Simulation summary

| Crystal | Space group | Functional | Result |
|---|---|---|---|
| Hf₃BN₂ | Immm | HISS+SOC | unit cell volume (Z = 2) 147.0 Å³ |
| MnSc₂O₄ | Fd3̄m | DFT (r2SCAN) | volume of the unit cell 687.1 Å³; number of formula units Z 8 |
| alpha-PbO2-type GeO₂ | - | rigid-ion Morse (force field) | volume of the unit cell 112.2 Å³; number of formula units Z 4 |
| C15 HoPt₂ | - | PBE+D3 | unit cell volume 437.3 Å³; number of atoms in the cell 24 |